## Tb3SnC (Pm-3m)
r2SCAN meta-GGA results
energy of formation: -0.77 eV per atom

## diamond-cubic germanium, under an applied pressure of 6 GPa
DFT (PBEsol) results
Poisson's ratio (Hill average): 0.265
longitudinal speed of sound in a polycrystal: 5.400 km/s
transverse speed of sound in a polycrystal: 3.053 km/s
elastic Debye temperature: 365.4 K
measured: Ge (Fd-3m) at ambient pressure: Poisson's ratio = 0.27 (298 K), longitudinal speed of sound = 5.4 km/s; Ge (cubic, Fd-3m) at ambient pressure: transverse speed of sound = 3.2 km/s; Ge (diamond structure, Fd-3m) at ambient pressure: Debye temperature = 370 K (approximate value)